Computed values

SOGGA gives Hf3GaO (Cmcm) a unit cell volume (20 atoms) of 315.2 Å³.

GGA-PBEsol gives Y4PtAl3 (Pmm2) a unit cell volume of 186.7 Å³, a number of formula units Z of 1 and a volume per atom of 23.34 Å³.

LDA gives K3RbTl4S4 (P3m1) a unit cell volume (12 atoms) of 358.8 Å³.

HSE06+D3 gives As2S3 (Pnma) a unit cell volume of 406.8 Å³ and a number of atoms in the cell of 20.

AM05 gives SrLa (Cmmm) a unit cell volume of 167.1 Å³, a number of formula units Z of 2 and a volume per atom of 41.78 Å³.

r²SCAN predicts that CaAgCuCl4 (P2_1/c) has a unit cell volume (Z = 4) of 684.3 Å³.

PET-OMat-S (machine-learned potential) gives RhPt (I4_1/amd) a unit cell volume (8 atoms) of 118.3 Å³ and a volume per atom of 14.79 Å³.

r2SCAN+D3(BJ) gives CClN (R3m) a unit cell volume (hexagonal axes) of 175.4 Å³, a number of atoms in the cell of 9 and a volume per atom of 19.49 Å³.